First-principles data

With GGA-PBEsol, we obtain for Rh6GaSn intermetallic (Cmmm) a volume of the unit cell (Z = 2) of 227.9 Å³ and a volume per atom of 14.24 Å³.